Computed values

When tetragonal MgTiPt6 in P4/mmm is calculated with r2SCAN (remark: metallic, and in good metals electrons carry most of the heat), the κe (Wiedemann–Franz, 300 K) is 39 W/m·K, the Pugh ratio (K/G) is 2.22, the compressional wave velocity is 4.64 km s⁻¹, the speed of sound (transverse waves) is 2.46 km s⁻¹, the average sound velocity is 2.75 km s⁻¹, the Debye temp. is 332 K and the minimum lattice thermal conductivity κ_min is 0.87 W/m·K.

When rhombohedral CaYS2 in R-3m is calculated with r2SCAN (remark: metallic, and in good metals electrons carry most of the heat), the κe (Wiedemann–Franz, 300 K) is 33 W/m·K, the Pugh ratio (K/G) is 1.50, the compressional wave velocity is 6.38 km s⁻¹, the speed of sound (transverse waves) is 3.79 km s⁻¹, the average sound velocity is 4.19 km s⁻¹, the Debye temp. is 447 K and the minimum lattice thermal conductivity κ_min is 0.99 W/m·K.

We ran r2SCAN on Ba3Nb4O12 in Im-3m (remark: metallic, and in good metals electrons carry most of the heat) and found that its κe (Wiedemann–Franz, 300 K) is 39 W/m·K, its Pugh ratio (K/G) is 1.68, its compressional wave velocity is 7.52 km s⁻¹, its speed of sound (transverse waves) is 4.33 km s⁻¹, its average sound velocity is 4.81 km s⁻¹, its Debye temp. is 594 K and its minimum lattice thermal conductivity κ_min is 1.6 W/m·K.

When hexagonal Nb4GaGeC2 in P-6m2 is calculated with r2SCAN (remark: metallic, and in good metals electrons carry most of the heat), the κe (Wiedemann–Franz, 300 K) is 28 W/m·K, the Pugh ratio (K/G) is 1.97, the compressional wave velocity is 6.49 km s⁻¹, the speed of sound (transverse waves) is 3.57 km s⁻¹, the average sound velocity is 3.98 km s⁻¹, the Debye temp. is 487 K and the minimum lattice thermal conductivity κ_min is 1.3 W/m·K.

We ran r2SCAN on rhombohedral Hf2SnC in R3m (remark: metallic, and in good metals electrons carry most of the heat) and found that its κe (Wiedemann–Franz, 300 K) is 53 W/m·K, its Pugh ratio (K/G) is 1.50, its compressional wave velocity is 4.86 km s⁻¹, its speed of sound (transverse waves) is 2.88 km s⁻¹, its average sound velocity is 3.19 km s⁻¹, its Debye temp. is 367 K and its minimum lattice thermal conductivity κ_min is 0.88 W/m·K.

We ran r2SCAN on trigonal SrMgPt2Si2 in P-3m1 (remark: metallic, and in good metals electrons carry most of the heat) and found that its κe (Wiedemann–Franz, 300 K) is 44 W/m·K, its Pugh ratio (K/G) is 2.23, its compressional wave velocity is 4.45 km s⁻¹, its speed of sound (transverse waves) is 2.36 km s⁻¹, its average sound velocity is 2.64 km s⁻¹, its Debye temp. is 293 K and its minimum lattice thermal conductivity κ_min is 0.71 W/m·K.

When YPd6Zn in P4/mmm is calculated with r2SCAN (remark: metallic, and in good metals electrons carry most of the heat), the κe (Wiedemann–Franz, 300 K) is 27 W/m·K, the Pugh ratio (K/G) is 3.73, the compressional wave velocity is 4.43 km s⁻¹, the speed of sound (transverse waves) is 1.97 km s⁻¹, the average sound velocity is 2.22 km s⁻¹, the Debye temp. is 263 K and the minimum lattice thermal conductivity κ_min is 0.74 W/m·K.

When tetragonal HfRh2Ir in P4/mmm is calculated with r2SCAN (remark: metallic, and in good metals electrons carry most of the heat), the κe (Wiedemann–Franz, 300 K) is 72 W/m·K, the Pugh ratio (K/G) is 1.85, the compressional wave velocity is 5.31 km s⁻¹, the speed of sound (transverse waves) is 2.97 km s⁻¹, the average sound velocity is 3.31 km s⁻¹, the Debye temp. is 398 K and the minimum lattice thermal conductivity κ_min is 1.0 W/m·K.

We ran r2SCAN+rVV10 on monoclinic Cr3Te4 (remark: metallic, and in good metals electrons carry most of the heat) and found that its Wiedemann–Franz estimate of the electron thermal conductivity in PBEsol at room temperature is 13 W/m·K, its Pugh ratio (K/G) is 1.85, its compressional wave velocity is 3.89 km s⁻¹, its speed of sound (transverse waves) is 2.18 km s⁻¹, its average sound velocity is 2.43 km s⁻¹, its Debye temp. is 249 K and its minimum lattice thermal conductivity κ_min is 0.54 W/m·K.

We ran r2SCAN+rVV10 on La3ZnN in Pnma (remark: metallic, and in good metals electrons carry most of the heat) and found that its Wiedemann–Franz estimate of the electron thermal conductivity in PBEsol at room temperature is 4.2 W/m·K, its Pugh ratio (K/G) is 2.37, its compressional wave velocity is 4.00 km s⁻¹, its speed of sound (transverse waves) is 2.08 km s⁻¹, its average sound velocity is 2.33 km s⁻¹, its Debye temp. is 235 K and its minimum lattice thermal conductivity κ_min is 0.52 W/m·K.

When orthorhombic BaAgInGa2 in Imm2 is calculated with r2SCAN (remark: metallic, and in good metals electrons carry most of the heat), the κe (Wiedemann–Franz, 300 K) is 36 W/m·K, the Pugh ratio (K/G) is 1.90, the compressional wave velocity is 3.61 km s⁻¹, the speed of sound (transverse waves) is 2.01 km s⁻¹, the average sound velocity is 2.24 km s⁻¹, the Debye temp. is 229 K and the minimum lattice thermal conductivity κ_min is 0.50 W/m·K.

When hexagonal MoRu7 in P-6m2 (at 300 K) is calculated with r2SCAN (remark: metallic, and in good metals electrons carry most of the heat; the lattice part leaves out scattering by electrons, so may be too high), the κe (Wiedemann–Franz, 300 K) is 56 W/m·K, the κL is 28 W/m·K, the lattice thermal conductivity without isotope scattering is 43 W/m·K, the lattice thermal conductivity including grain-boundary scattering (100 nm grains) is 19 W/m·K, the lattice heat diffusivity is 9.9 mm²/s, the volumetric heat capacity at constant volume is 2.81 MJ/(m³ K) and the anharmonic linewidth/frequency (heat-capacity-weighted, %) is 0.20.

When YNi6P4 in P-6m2 is calculated with r2SCAN (remark: metallic, and in good metals electrons carry most of the heat), the κe (Wiedemann–Franz, 300 K) is 21 W/m·K, the Pugh ratio (K/G) is 2.62, the compressional wave velocity is 6.25 km s⁻¹, the speed of sound (transverse waves) is 3.14 km s⁻¹, the average sound velocity is 3.52 km s⁻¹, the Debye temp. is 456 K and the minimum lattice thermal conductivity κ_min is 1.3 W/m·K.

We ran r2SCAN on CaY2SnN in P4/mmm (remark: metallic, and in good metals electrons carry most of the heat) and found that its κe (Wiedemann–Franz, 300 K) is 20 W/m·K, its Pugh ratio (K/G) is 1.33, its compressional wave velocity is 5.66 km s⁻¹, its speed of sound (transverse waves) is 3.47 km s⁻¹, its average sound velocity is 3.83 km s⁻¹, its Debye temp. is 405 K and its minimum lattice thermal conductivity κ_min is 0.89 W/m·K.

We ran r2SCAN on Sc2TiN3 in I4/mmm (remark: metallic, and in good metals electrons carry most of the heat) and found that its κe (Wiedemann–Franz, 300 K) is 40 W/m·K, its Pugh ratio (K/G) is 1.28, its compressional wave velocity is 10.1 km s⁻¹, its speed of sound (transverse waves) is 6.27 km s⁻¹, its average sound velocity is 6.92 km s⁻¹, its Debye temp. is 936 K and its minimum lattice thermal conductivity κ_min is 2.6 W/m·K.

We ran r2SCAN on Y2ScMg3 in P4/mmm (remark: metallic, and in good metals electrons carry most of the heat) and found that its κe (Wiedemann–Franz, 300 K) is 21 W/m·K, its Pugh ratio (K/G) is 1.70, its compressional wave velocity is 5.17 km s⁻¹, its speed of sound (transverse waves) is 2.97 km s⁻¹, its average sound velocity is 3.30 km s⁻¹, its Debye temp. is 330 K and its minimum lattice thermal conductivity κ_min is 0.70 W/m·K.

We ran r2SCAN on ZrTiGe2Sb2 in P4mm (remark: metallic, and in good metals electrons carry most of the heat) and found that its κe (Wiedemann–Franz, 300 K) is 28 W/m·K, its Pugh ratio (K/G) is 1.29, its compressional wave velocity is 5.43 km s⁻¹, its speed of sound (transverse waves) is 3.35 km s⁻¹, its average sound velocity is 3.70 km s⁻¹, its Debye temp. is 406 K and its minimum lattice thermal conductivity κ_min is 0.92 W/m·K.

We ran r2SCAN+U on PdCrO2 in R-3m (remark: metallic, and in good metals electrons carry most of the heat) and found that its Wiedemann–Franz estimate of the electron thermal conductivity in PBEsol at room temperature is 110 W/m·K, its Pugh ratio (K/G) is 2.60, its compressional wave velocity is 6.38 km s⁻¹, its speed of sound (transverse waves) is 3.22 km s⁻¹, its average sound velocity is 3.61 km s⁻¹, its Debye temp. is 480 K and its minimum lattice thermal conductivity κ_min is 1.4 W/m·K.

When NiPd in C2/m is calculated with r2SCAN (remark: metallic, and in good metals electrons carry most of the heat), the Wiedemann–Franz estimate of the electron thermal conductivity in PBEsol at room temperature is 250 W/m·K, the Pugh ratio (K/G) is 3.01, the compressional wave velocity is 5.07 km s⁻¹, the speed of sound (transverse waves) is 2.44 km s⁻¹, the average sound velocity is 2.74 km s⁻¹, the Debye temp. is 348 K and the minimum lattice thermal conductivity κ_min is 1.0 W/m·K.

We ran r2SCAN on monoclinic ordered CaGa1.5Al0.5 in Cm (remark: metallic, and in good metals electrons carry most of the heat) and found that its κe (Wiedemann–Franz, 300 K) is 22 W/m·K, its Pugh ratio (K/G) is 1.48, its compressional wave velocity is 5.09 km s⁻¹, its speed of sound (transverse waves) is 3.03 km s⁻¹, its average sound velocity is 3.36 km s⁻¹, its Debye temp. is 361 K and its minimum lattice thermal conductivity κ_min is 0.81 W/m·K.

When orthorhombic IrCuAl2 in Cmme is calculated with r2SCAN (remark: metallic, and in good metals electrons carry most of the heat), the κe (Wiedemann–Franz, 300 K) is 29 W/m·K, the Pugh ratio (K/G) is 1.80, the compressional wave velocity is 5.89 km s⁻¹, the speed of sound (transverse waves) is 3.33 km s⁻¹, the average sound velocity is 3.70 km s⁻¹, the Debye temp. is 465 K and the minimum lattice thermal conductivity κ_min is 1.2 W/m·K.

We ran r2SCAN on Pd5PtAs in P4/mmm (remark: metallic, and in good metals electrons carry most of the heat) and found that its κe (Wiedemann–Franz, 300 K) is 63 W/m·K, its Pugh ratio (K/G) is 3.24, its compressional wave velocity is 4.58 km s⁻¹, its speed of sound (transverse waves) is 2.14 km s⁻¹, its average sound velocity is 2.41 km s⁻¹, its Debye temp. is 287 K and its minimum lattice thermal conductivity κ_min is 0.79 W/m·K.

When cubic Ti6PtIn in Pm-3 is calculated with r2SCAN (remark: metallic, and in good metals electrons carry most of the heat), the κe (Wiedemann–Franz, 300 K) is 10 W/m·K, the Pugh ratio (K/G) is 2.04, the compressional wave velocity is 5.39 km s⁻¹, the speed of sound (transverse waves) is 2.94 km s⁻¹, the average sound velocity is 3.28 km s⁻¹, the Debye temp. is 380 K and the minimum lattice thermal conductivity κ_min is 0.95 W/m·K.

We ran r2SCAN on C40 TaGe2 (remark: metallic, and in good metals electrons carry most of the heat) and found that its κe (Wiedemann–Franz, 300 K) is 17 W/m·K, its Pugh ratio (K/G) is 1.40, its compressional wave velocity is 5.32 km s⁻¹, its speed of sound (transverse waves) is 3.22 km s⁻¹, its average sound velocity is 3.56 km s⁻¹, its Debye temp. is 420 K and its minimum lattice thermal conductivity κ_min is 1.0 W/m·K.

When tetragonal ordered RuSn0.5Ge0.5 in P4/mmm is calculated with r2SCAN (remark: metallic, and in good metals electrons carry most of the heat), the κe (Wiedemann–Franz, 300 K) is 70 W/m·K, the Pugh ratio (K/G) is 3.88, the compressional wave velocity is 5.10 km s⁻¹, the speed of sound (transverse waves) is 2.23 km s⁻¹, the average sound velocity is 2.52 km s⁻¹, the Debye temp. is 304 K and the minimum lattice thermal conductivity κ_min is 0.87 W/m·K.

We ran r2SCAN on tetragonal Ni8Ir in I4/mmm (remark: metallic, and in good metals electrons carry most of the heat) and found that its Wiedemann–Franz estimate of the electron thermal conductivity in PBEsol at room temperature is 130 W/m·K, its Pugh ratio (K/G) is 2.08, its compressional wave velocity is 5.85 km s⁻¹, its speed of sound (transverse waves) is 3.17 km s⁻¹, its average sound velocity is 3.53 km s⁻¹, its Debye temp. is 473 K and its minimum lattice thermal conductivity κ_min is 1.4 W/m·K.

We ran r2SCAN on tetragonal TiPd5Si in P4/mmm (remark: metallic, and in good metals electrons carry most of the heat) and found that its Wiedemann–Franz estimate of the electron thermal conductivity in PBEsol at room temperature is 29 W/m·K, its Pugh ratio (K/G) is 2.48, its compressional wave velocity is 5.50 km s⁻¹, its speed of sound (transverse waves) is 2.82 km s⁻¹, its average sound velocity is 3.16 km s⁻¹, its Debye temp. is 382 K and its minimum lattice thermal conductivity κ_min is 1.0 W/m·K.

When monoclinic TiGeSi in C2/c (at 300 K) is calculated with r2SCAN (remark: metallic, and in good metals electrons carry most of the heat; the lattice part leaves out scattering by electrons, so may be too high), the κe (Wiedemann–Franz, 300 K) is 55 W/m·K, the κL is 12 W/m·K, the lattice thermal conductivity without isotope scattering is 12 W/m·K, the lattice thermal conductivity including grain-boundary scattering (100 nm grains) is 7.2 W/m·K, the lattice heat diffusivity is 4.6 mm²/s, the volumetric heat capacity at constant volume is 2.50 MJ/(m³ K) and the anharmonic linewidth/frequency (heat-capacity-weighted, %) is 0.76.

When tetragonal ordered Ag3In0.5Al0.5 in P4/mmm is calculated with r2SCAN (remark: metallic, and in good metals electrons carry most of the heat), the κe (Wiedemann–Franz, 300 K) is 120 W/m·K, the Pugh ratio (K/G) is 4.22, the compressional wave velocity is 3.74 km s⁻¹, the speed of sound (transverse waves) is 1.59 km s⁻¹, the average sound velocity is 1.80 km s⁻¹, the Debye temp. is 206 K and the minimum lattice thermal conductivity κ_min is 0.57 W/m·K.

We ran r2SCAN on monoclinic Ni2B in C2/m (remark: metallic, and in good metals electrons carry most of the heat) and found that its κe (Wiedemann–Franz, 300 K) is 86 W/m·K, its Pugh ratio (K/G) is 2.36, its compressional wave velocity is 6.78 km s⁻¹, its speed of sound (transverse waves) is 3.53 km s⁻¹, its average sound velocity is 3.95 km s⁻¹, its Debye temp. is 568 K and its minimum lattice thermal conductivity κ_min is 1.8 W/m·K.

When hexagonal LaPt2Al3 in P6/mmm is calculated with r2SCAN (remark: metallic, and in good metals electrons carry most of the heat), the κe (Wiedemann–Franz, 300 K) is 30 W/m·K, the Pugh ratio (K/G) is 2.20, the compressional wave velocity is 4.79 km s⁻¹, the speed of sound (transverse waves) is 2.55 km s⁻¹, the average sound velocity is 2.85 km s⁻¹, the Debye temp. is 320 K and the minimum lattice thermal conductivity κ_min is 0.78 W/m·K.

When trigonal Ti6N in P-31m is calculated with r2SCAN (remark: metallic, and in good metals electrons carry most of the heat), the κe (Wiedemann–Franz, 300 K) is 7.4 W/m·K, the Pugh ratio (K/G) is 1.81, the compressional wave velocity is 7.24 km s⁻¹, the speed of sound (transverse waves) is 4.08 km s⁻¹, the average sound velocity is 4.54 km s⁻¹, the Debye temp. is 544 K and the minimum lattice thermal conductivity κ_min is 1.4 W/m·K.